Computed values

Sc2Ta3C5 (R-3m)
functional: PBE
total magnetic moment: 0.00 μB per formula unit

Mn5CrO8 (P1)
functional: r2SCAN
remark: another spin order may be lower
total spin moment: 0.99 μB per formula unit

Ga2Al3SeI9 (P1)
functional: r2SCAN
magnetic moment per formula unit: 0.00 μB

NbFeCoGa (F-43m)
functional: r2SCAN
magnetic moment per formula unit: 0.00 μB

Rb4Li2Pr4Bi5 (P-3m1)
functional: r2SCAN
remark: 4f moments left out
magnetic moment per formula unit: 0.58 μB

CsCu2P (I4_1/amd)
functional: r2SCAN+rVV10
magnetic moment per formula unit: 0.00 μB

NiCoPt2O6 (Cmmm)
functional: r2SCAN+U
net moment per formula unit: 0.00 μB

scrutinyite-type SnO2
functional: r2SCAN+rVV10
magnetic moment: 0.00 μB/formula unit

Y3BiMgSe3 (Pm-3m)
functional: r2SCAN+rVV10
total magnetic moment: 0.00 μB per formula unit

RbCoBr3 (P63/mmc)
functional: r2SCAN+rVV10
total magnetic moment per formula unit: 0.00 Bohr magnetons

K5Bi2Sb2 (C2/m)
functional: r2SCAN
net moment: 0.00 μB/formula unit

Sc3S4 (C2/m)
functional: r2SCAN+rVV10
total spin moment per formula unit: 0.00 μB

Li3LaPd2 (C2/m)
functional: r2SCAN
magnetic moment per formula unit: 0.00 μB

Li4ZnIrO6 (Cm)
functional: r2SCAN
total magnetic moment per formula unit: 0.00 Bohr magnetons

Sc2NiGeSi (C2/m)
functional: r2SCAN
magnetic moment: 0.6 μB per formula unit

Ba2BC2N2(CN) (P2_1/m)
functional: r2SCAN
magnetic moment: 0.00 μB per formula unit

SrSnTe2 (P-3m1)
functional: r2SCANh
total spin moment per formula unit: 0.00 μB

FeBiO4 (I4_1md)
functional: r2SCAN
remark: doubtful: a missing or small moment may come from starting with too little spin, or none; other calculations of this phase find no net moment
magnetic moment: 3.13 μB per formula unit

Mg4PdO5 (R-3m)
functional: PBE
magnetic moment: 2.0 μB/formula unit

CsAgRu2O6 (P-31m)
functional: r2SCAN+rVV10
magnetic moment: 0.00 μB/formula unit

Fe4Co3Ni (I4/mmm)
functional: rVV10
remark: another spin order may be lower
total magnetic moment per formula unit: 16.64 Bohr magnetons

HfTe (P4/nmm)
functional: r2SCAN+rVV10
net magnetic moment: 0.00 μB/formula unit

TiMnCo3Sn (P3m1)
functional: r2SCAN
total magnetic moment: 6.0 μB/formula unit

Mn2Fe3Ge2 (R3m)
functional: PBE
net magnetic moment: 0.1 μB per formula unit